DFT results

[r2SCAN] Am₂O₂Cl [No. 164]: density of states at the Fermi level = 1.15 per eV per atom
[r2SCAN] LaPt2Si [Cmcm]: density of states at the Fermi level = 0.57 per eV per atom
[r2SCAN] MgZrRhPt [No. 216]: density of states at the Fermi level = 0.62 per eV per atom
[r2SCAN] perovskite CaNbO₃: density of states at the Fermi level = 0.33 per eV per atom
[r2SCAN+rVV10] HgGeSb2 [I-42d]: density of states at the Fermi level = 0.024 per eV per atom
[r2SCAN] ScMg₅Ga₆ [No. 71]: density of states at the Fermi level = 0.34 per eV per atom
[r2SCAN] ZrNb₂Ge₂ [No. 127]: density of states at the Fermi level = 0.26 per eV per atom
[r2SCAN] Sc₄Pt₃ [No. 166]: density of states at the Fermi level = 0.48 per eV per atom
[r2SCAN] CePa9O20 [P-1]: density of states at the Fermi level = 0.16 per eV per atom
[r2SCAN] NP-LaPdSn: density of states at the Fermi level = 0.80 per eV per atom
[r2SCAN] BaNiRh2 [R-3m]: density of states at the Fermi level = 0.78 per eV per atom
[r2SCAN] Pt₁₃Cu₃ [No. 38]: density of states at the Fermi level = 1.25 per eV per atom